r²SCAN with HSE06 band edges run on orthorhombic SiB3 (Imma), gallium replacing silicon (Ga(Si)), Wyckoff position 8h (0, 0.15, 0.0) (remark: further charges may be stable) finished: full width at half maximum of the emission band at room temperature for electron capture at charge 0 = 0.34 eV
r²SCAN+rVV10 run on monoclinic ordered GaTe0.25Se0.25S0.5 (Cm), biaxially strained by +1% in the (100) plane finished: calculated band gap = 1.07 eV